Formula & Space group & Case & Method & Remark & Theoretical energy gap [eV] & experiment \\
\hline
HfAgIn & P63/mmc & - & WC & - & 0.00 & - \\
Ca6GaAl & I4/mmm & (100)-oriented surface, slab thickness = 7.9 Å & HSE06 & - & 0.00 & - \\
Zr3NbAl2C2 & P3m1 & +2% biaxial strain in the (0001) plane & PBEsol & - & 0.00 & - \\
AgZnSn & F-43m & - & PBEsol & - & 0.00 & - \\
Mg3Y3PtSi2 & P-62m & (10-10) surface, 6.2 Å film & HSE06 & - & 0.00 & - \\
cerussite (PbCO3) & Pnma & - & revPBE+D3 & D3 may have made this false & 3.33 & band gap 4.4 eV \\
TaMo6 & I4/mmm & (100)-oriented surface, slab thickness = 7.9 Å & HISS & - & 0.00 & - \\
ZnGa3Ge4 & Imm2 & - & r2SCAN & - & 0.00 & - \\
Bi2S2Te & R3m & 2D form, 2-layer slab & HSE06+D3 & - & 0.75 & - \\
LiAg2PSe4 & I-4 & on the lattice of LiAg2SbSe4 & SOGGA & - & 0.66 & - \\
Cs2PbCl4 & C2/m & - & LDA & - & 3.09 & - \\
Mg2Cd2ZnS5 & Imm2 & - & HSE12s+SOC & - & 3.14 & - \\
UAsTe & P4/nmm & +4.5% biaxial strain in the (001) plane, other dimensions held & AM05 & - & 0.00 & unstrained UAsTe (UGeTe type, I4/mmm): band gap 0 eV (metallic, no gap) \\
MnW(PO4)2 & P21/m & - & HSE06 & - & 1.81 & - \\
CuMg2WO6 & P1 & - & HSE06 & - & 3.09 & - \\
CsK2BSe3 & Pmmn & - & r2SCAN+rVV10 & - & 2.46 & - \\
HgMnO3 & P-1 & - & HSE06 & - & 2.53 & - \\
Cs5AgBr4 & I4/mmm & - & HSE06 & - & 1.93 & - \\
SrZrO3 & P4/mbm & - & HSE06 & - & 4.82 & - \\
Ag2HfI6 & R-3 & on the lattice of Na2HfI6 & evGW0@r2SCAN & - & 3.10 & - \\
Ba2B10O17 & P-1 & - & LAK & - & 6.38 & - \\
R-Nb2O5 & C2/m & -2% biaxial strain in the (010) plane & HSE06 & - & 3.60 & unstrained Nb2O5 (phase not stated): band gap 3.49 eV \\
Rb3KZn2F9 & P-3m1 & - & HSE06 & - & 0.00 & - \\
GeVO(PO4) & P-1 & - & r2SCAN+U & - & 1.53 & - \\
Tm(SO4)(OH) & P2_1/c & - & HSE06 & 4f levels left out & 7.78 & - \\
Sr2AmTiO6 & P4/mmm & - & r2SCAN & - & 0.65 & - \\
C17H17ClN2O2 & Pc & - & HSE06 & - & 3.05 & - \\
Y2RePt3Si4 & P-4m2 & biaxial ε∥ = +4.5%, (001) plane & HSE06 & - & 0.00 & - \\
ReO3-type AlF3 & - & - & DD-r2SCANH & - & 14.73 & AlF3 (R-3c): band gap 11.0 eV (approximate value) \\
2H-SiC & P6_3mc & - & HSE06 & - & 3.15 & band gap 3.33 eV (2H, indirect) \\
K4InO3 & P-1 & - & HSE06 & - & 2.64 & - \\
V2W & C2/m & - & N12 & - & 0.00 & - \\